NaBaYCl<sub>6</sub> [P-31c] was studied in r²SCAN+rVV10, where its mean Bader basin volume V<sub>Bader</sub> of Na equals 8.9 Å^3, its mean Bader basin volume V<sub>Bader</sub> of Ba equals 28.2 Å^3, its mean Bader basin volume V<sub>Bader</sub> of Y equals 13.9 Å^3 and its mean Bader basin volume V<sub>Bader</sub> of Cl equals 36.3 Å^3. Within r²SCAN+U, CaTi2O4 [Pmmn] is found to have a mean Bader basin volume V<sub>Bader</sub> of Ca of 12.7 Å^3, a mean Bader basin volume V<sub>Bader</sub> of Ti of 8.1 Å^3 and a mean Bader basin volume V<sub>Bader</sub> of O of 14.7 Å^3. Ti<sub>5</sub>MoIn<sub>2</sub> [I4/mmm] was studied in r²SCAN, where its mean Bader basin volume V<sub>Bader</sub> of Ti equals 13.2 Å^3, its mean Bader basin volume V<sub>Bader</sub> of Mo equals 26.2 Å^3 and its mean Bader basin volume V<sub>Bader</sub> of In equals 25.0 Å^3. Within r²SCAN+rVV10, SrGa<sub>2</sub>I<sub>8</sub> [C2/m] is found to have a mean Bader basin volume V<sub>Bader</sub> of Sr of 20.7 Å^3, a mean Bader basin volume V<sub>Bader</sub> of Ga of 15.4 Å^3 and a mean Bader basin volume V<sub>Bader</sub> of I of 54.2 Å^3.